First-principles data

the Bethe-Salpeter equation (on r2SCAN's bands) predicts that cesium lanthanum telluride (CsLaTe2) (R-3m) (gap: HSE06) has a BSE-calculated electron–hole binding energy of the lowest-lying spin-singlet exciton of 0.306 eV and a singlet–triplet energy gap ΔE_ST of 84.4 meV.